DFT results

We ran HSE06 on NiCo₃Ir (Imm2, orthorhombic) (+2% (010) biaxial strain, out-of-plane dimension fixed) and found that its theoretical VBM–CBM gap is 0.00 eV.

When InIrSr (Pnma, orthorhombic) is calculated with r2SCAN, the width of the energy range where the principal components of Re ε differ in sign is 0.00 eV and the absorptive part ε2 of the interband dielectric function averaged from 800 to 2500 nm is 29.

When the Al₂O₃ (11−20) (corundum structure)–Cr (110) interface is calculated with r2SCAN+rVV10 with HSE06 band edges, the n-type Schottky barrier height is 3.36 eV.

When SrTe₃ (P4/mmm, tetragonal) is calculated with r2SCAN+rVV10, the mean Sr Bader volume is 19.9 Å3 and the mean Te Bader volume is 39.6 Å3.

When Pd₃YS₄ (Pm-3n, cubic) is calculated with r2SCAN, the room-temperature resistivity is 97.0 uOhm cm.

We ran PBEsol on AlCd₂AgS₄ (I-42m, tetragonal) (remark: doubtful) and found that its static k value is 9.2.

We ran r2SCAN on rock-salt YbS (Fm-3m) and found that its isotropic shear modulus is 55.5 GPa, its E_iso is 131 GPa, its Poisson's ratio of a randomly oriented polycrystal is 0.178, its elastic stiffness coefficient c11 is 179 GPa, its elastic stiffness coefficient c12 is 12.1 GPa and its elastic stiffness coefficient c13 is 12.1 GPa.

We ran HSE06+SOC on BiAl₂Sb (I-42d, tetragonal) and found that its intrinsic S at T = 600 K (DOS scattering model) is -710 μV K⁻¹ and its intrinsic S at T = 900 K (DOS scattering model) is -451 μV K⁻¹.

When Ni₆La₁₂Si (Im-3, cubic) is calculated with r2SCAN, the EPC constant λ is 1.46, the relative contribution of the three lowest phonon branches to λ is 20 %, the critical temperature for superconductivity is 6.6 K, the superconducting Tc from anisotropic theory is 6.6 K, the McMillan Tc is 6.3 K and the Allen-Dynes superconducting critical temperature is 7.1 K.

We ran r2SCAN on NbZn (P4/mmm) and found that its Im ε_inter at ħω = 0.5 eV is 33, its Im ε_inter at ħω = 0.75 eV is 25, its Im ε_inter at ħω = 1 eV is 23, its Im ε_inter at ħω = 1.25 eV is 21, its Im ε_inter at ħω = 1.5 eV is 19 and its Im ε_inter at ħω = 2 eV is 18.

When V4AuCuC2 (P-6m2) is calculated with PET-MAD-S 1.6 (machine-learned potential), the elastic stiffness coefficient c44 is 65.31 GPa, the polycrystalline Poisson's ratio ν (Hill average) is 0.302, the longitudinal wave speed cL in a polycrystal is 5.640 km/s, the S-wave velocity of the polycrystalline material is 3.002 km/s and the Debye temperature ΘD from the average sound velocity is 439.4 K.

We ran HSE06+SOC on PtAu2F6 (P21/c) and found that its undoped conductivity σ divided by scattering time τ at 900 K is 0.0015 ×10¹⁸ per Ω m s.

When quadruple perovskite Sn₄Cu₃SrO₁₂ (ion: O, by: vacancy, directions: 1) is calculated with a search for hops corrected in HSE06 (with a learned potential, which alone relaxed some or all structures) (remark: here with no correction for the supercell's size), the Em(V_O) along the lowest-barrier path (HSE06) is 0.94 eV.

We ran r2SCAN on Au₅RhCa₆ (Immm, orthorhombic) and found that its mean Ca Bader volume is 13.6 Å3, its mean Rh Bader volume is 30.8 Å3 and its mean Au Bader volume is 32.3 Å3.

We ran r2SCAN on Cu₄Hf₃Si₆ (I4/mmm, tetragonal) and found that its average partial charge on hafnium by Bader partitioning is 1.55 e, its average partial charge on copper by Bader partitioning is -0.28 e and its average partial charge on silicon by Bader partitioning is -0.59 e.

We ran HSE06+SOC on free holes in γ-CdO₂H₂ and found that its thermopower S with 1e+18 carriers/cm³ at 300 K is 766 μV K⁻¹, its thermopower S with 1e+19 carriers/cm³ at 300 K is 568 μV K⁻¹, its thermopower S with 1e+20 carriers/cm³ at 300 K is 372 μV K⁻¹ and its thermopower S with 1e+21 carriers/cm³ at 300 K is 190 μV K⁻¹.

When NbYCa₂O₆ (P2₁/c, monoclinic) is calculated with r2SCAN, the rms displacement of Nb along the a axis at 298 K is 0.060 Å, the root mean square displacement (RMSD) of Nb along the crystallographic b axis at 298 K is 0.058 Å, the root mean square atomic displacement (Nb, ∥ c, 298 K) is 0.059 Å, the rms displacement of O along the a axis at 298 K is 0.088 Å, the root mean square displacement (RMSD) of O along the crystallographic b axis at 298 K is 0.087 Å and the root mean square atomic displacement (O, ∥ c, 298 K) is 0.091 Å.

We ran r2SCAN+rVV10 on the cubic ScAl₃ (100)/tetragonal KN₃ (112) interface (remark: this method failed a lab check: work of separation) and found that its work per unit area to separate the interface into two free surfaces is 0.61 J/m2.

We ran rVV10 on PtTe (R-3m) and found that its wavenumber of the lowest-lying optical phonon at the Brillouin zone centre (negative if imaginary) is 79.99 1/cm.

We ran r2SCAN+rVV10 on the hexagonal SrAg₅ (10-10)/orthorhombic Fe₃Al₂Si₄ (021) interface, fit 3 and found that its work per unit area to separate the interface into two free surfaces is 2.00 J/m2, its shortest distance across the interface is 2.45 Å and its work function difference (film minus the substrate) is -0.147 eV.

We ran r2SCAN on GeO₂ (Pna2₁, orthorhombic) and found that its average partial charge on germanium by Bader partitioning is 2.54 e and its average partial charge on oxygen by Bader partitioning is -1.27 e.

When GaIn₃Ca₂ (P3m1, trigonal) is calculated with r2SCAN (remark: metallic, and in good metals electrons carry most of the heat), the bulk modulus divided by modulus of rigidity is 1.31, the P-wave velocity VP is 4.20 km/s, the vt is 2.59 km/s, the mean acoustic wave velocity is 2.86 km/s, the ΘD is 289 K and the theoretical minimum κL is 0.60 W/(m K).

When a neutral sulfur vacancy in HfBa₂S₄ (I4/mmm, tetragonal) is calculated with r2SCAN+rVV10, the net moment change per monovacancy (ΔM_vac) is 0.00 μB.

We ran r2SCAN+rVV10 on ZnBaGeSe₄ (Ama2, orthorhombic) (at a temperature of 300 K) and found that its median phonon group velocity (heat-carrying modes, minimum-κ direction) is 1.3 km/s and its median relaxation time τ of the heat carriers in the most thermally resistive direction is 24 ps.